First-principles data

| compound | space group | system | functional | enthalpy difference with respect to the I4/mmm structure [meV atom⁻¹] |
|---|---|---|---|---|
| BaPd2As2 (barium palladium arsenide) | C2/m | 3 GPa | r²SCAN | -22.66 |